| crystal | symmetry | method | result |
|---|---|---|---|
| Ir1 Os1 Ti3 | P4mm | r2SCAN meta-GGA | unit cell volume 149.9 Å³; number of formula units Z 2; volume per atom 14.99 Å³ |
| perovskite YScO₃ | - | SevenNet-0 (machine-learned potential) | unit cell volume (Z = 4) 251.6 Å³ |
| Nb2Ni9Pd | P4/mmm | r2SCAN meta-GGA | unit cell volume 143.0 Å³; number of atoms in the cell 12 |
| ordered Si₀.₅Ge₀.₅F₄ | C2/m | PET-MAD-S 1.6+D3(BJ) (machine-learned potential) | unit cell volume (20 atoms) 216.5 Å³; volume per atom 10.82 Å³ |
| Co1 Fe1 | R-3m | DFT (PBEsol) | unit cell volume (hexagonal axes) 65.19 Å³; number of formula units Z 3 |
| Nb2 S1 Se1 Ti2 | Imma | DFT-LDA | unit cell volume 399.3 Å³; number of atoms in the cell 24 |
| TaWMo2 | Cmmm | HSE06 hybrid DFT | unit cell volume 128.5 Å³; number of atoms in the cell 8; volume per atom 16.07 Å³ |
| Cu1 Nb4 Ru1 W2 | R-3m | DFT (PBEsol) | unit cell volume (hexagonal axes, Z = 3) 380.9 Å³ |